DFT results

## orthorhombic AuClI₂K₄ (space group Imma)
HSE06 hybrid DFT results
ΔE vs. P1̄ order: -4.183 meV/atom